Simulation summary

SrZn3Sb3 [R-3] by r²SCAN+rVV10 -> number of 3d electrons per zinc atom in filled states 10, normalized first moment of the occupied Zn 3d projected density of states about EF -7.13 eV, number of 5s electrons per antimony atom in filled states 1.8, normalized first moment of the occupied Sb 5s projected density of states about EF -8.98 eV, number of 5p electrons per antimony atom in filled states 4.5, normalized first moment of the occupied Sb 5p projected density of states about EF -2.11 eV
Sn₄In₃Ag₂ [C2/m, monoclinic] by r2SCAN -> number of 4d electrons per silver atom in filled states 9.8, normalized first moment of the occupied Ag 4d projected density of states about EF -5.30 eV, number of 5s electrons per indium atom in filled states 1.4, normalized first moment of the occupied In 5s projected density of states about EF -4.75 eV, number of 5p electrons per indium atom in filled states 1.7, normalized first moment of the occupied In 5p projected density of states about EF -3.67 eV
Ni₂ZrScSb₂ [I-42d, tetragonal] by r2SCAN -> number of 3d electrons per scandium atom in filled states 2.0, normalized first moment of the occupied Sc 3d projected density of states about EF -3.08 eV, number of 4d electrons per zirconium atom in filled states 3.2, normalized first moment of the occupied Zr 4d projected density of states about EF -3.38 eV, number of 3d electrons per nickel atom in filled states 8.9, normalized first moment of the occupied Ni 3d projected density of states about EF -3.01 eV
Ta3Fe8In [P3m1] by r2SCAN -> number of 5d electrons per tantalum atom in filled states 4.1, normalized first moment of the occupied Ta 5d projected density of states about EF -2.66 eV, number of 3d electrons per iron atom in filled states 6.8, normalized first moment of the occupied Fe 3d projected density of states about EF -2.61 eV, number of 5s electrons per indium atom in filled states 1.2, normalized first moment of the occupied In 5s projected density of states about EF -6.98 eV